hexagonal Co2Ta9S6 [P-62m] was studied in r²SCAN (remark: has imaginary modes; without LO-TO splitting), where its highest phonon wavenumber at q = 0 (without LO–TO splitting) equals 430 cm-1. tetragonal SrAl2S4 [I422] was studied in HSE06 (remark: without LO-TO splitting), where its highest phonon wavenumber at q = 0 (without LO–TO splitting) equals 520 cm-1. Within LDA, orthorhombic RhGeO4 [Cmmm] (-1% uniaxial strain along [010]) (remark: without LO-TO splitting) is found to have a highest phonon wavenumber at q = 0 (without LO–TO splitting) of 842 cm-1. Within PBEsol, Hf3NbC4 [Pm-3m] (remark: without LO-TO splitting) is found to have a highest phonon wavenumber at q = 0 (without LO–TO splitting) of 593 cm-1. Within PBEsol, tetragonal AgTi4 [I4/mmm] (+4.5% shear strain between [100] and [001]) (remark: without LO-TO splitting) is found to have a highest phonon wavenumber at q = 0 (without LO–TO splitting) of 265 cm-1. orthorhombic VO2 [Imm2] was studied in r2SCAN+U (remark: has imaginary modes; without LO-TO splitting), where its highest phonon wavenumber at q = 0 (without LO–TO splitting) equals 705 cm-1. Experiment gives VO2 (low-temperature phase, P21/c) a highest zone-centre phonon of 710 cm⁻¹ (infrared-active, E perpendicular to a_m, infrared spectroscopy). Within MACE-MPA-0 (machine-learned potential), rhombohedral Cd2HgCu2S5 [R3m] (remark: without LO-TO splitting) is found to have a highest phonon wavenumber at q = 0 (without LO–TO splitting) of 285 cm-1. Within MACE-MPA-0 (machine-learned potential), monoclinic BaTa2O6 [C2/m] (remark: without LO-TO splitting) is found to have a highest phonon wavenumber at q = 0 (without LO–TO splitting) of 797 cm-1. Within r²SCAN, TbGa3 [P63/mmc] (remark: without LO-TO splitting) is found to have a highest phonon wavenumber at q = 0 (without LO–TO splitting) of 209 cm-1. Within MACE-MPA-0+D3(BJ) (machine-learned potential), rhombohedral CdHgZn5S7 [R3m] (remark: without LO-TO splitting) is found to have a highest phonon wavenumber at q = 0 (without LO–TO splitting) of 338 cm-1. cubic ordered Ba0.25Sr0.75O [Pm-3m] (+2% biaxial strain in the (001) plane) was studied in PBEsol (remark: without LO-TO splitting), where its highest phonon wavenumber at q = 0 (without LO–TO splitting) equals 305 cm-1. tetragonal ZnAu2O4 [I41/amd] was studied in r²SCAN (remark: without LO-TO splitting), where its highest phonon wavenumber at q = 0 (without LO–TO splitting) equals 709 cm-1.